Calculated properties

We ran r2SCAN+rVV10 on F₆NbTl (R3̄) and found that its unit cell volume (hexagonal axes) is 369.6 Å³, its number of formula units Z is 3 and its volume per atom is 15.40 Å³.

We ran r2SCAN on BiC₂Hf₄Sn (P6̄m2) and found that its unit cell volume (Z = 1) is 142.0 Å³ and its volume per atom is 17.75 Å³.

When Pd2ZrSn (Fm-3m) is calculated with r2SCAN+D4, the unit cell volume (16 atoms) is 284.5 Å³.

When P₂Zn (R3m) is calculated with rev-vdW-DF2, the unit cell volume (hexagonal axes, 9 atoms) is 145.2 Å³.

We ran r2SCAN on Cd₃HgSTe₃ (Amm2) and found that its unit cell volume is 524.2 Å³, its number of formula units Z is 2 and its volume per atom is 32.76 Å³.

We ran r2SCAN on S₆Tm₃Y (R3) and found that its unit cell volume (hexagonal axes) is 733.2 Å³, its number of atoms in the cell is 30 and its volume per atom is 24.44 Å³.

When O₅PV (P4/nmm) is calculated with PBEsol+U+D3(BJ)-ATM, the unit cell volume is 160.0 Å³ and the number of formula units Z is 2.

When AgNa₂S₆Tl₃ (C2/m) is calculated with PET-MAD-S 1.6 (machine-learned potential), the unit cell volume (24 atoms) is 520.6 Å³.